When CuGe<sub>3</sub>Se<sub>4</sub> (Pmn2<sub>1</sub>, no. 31) is calculated with DFT (r2SCAN), the ρλ along the worst axis is 741 ×10⁻¹⁶ Ω m².

We ran DFT (r2SCAN) on YZr (Pbcm) and found that its 4d orbital population per Y atom (occupied states) is 2.0, its centre of gravity of the occupied Y 4d states with respect to the Fermi energy is -1.07 eV, its 4d orbital population per Zr atom (occupied states) is 3.1 and its centre of gravity of the occupied Zr 4d states with respect to the Fermi energy is -1.22 eV.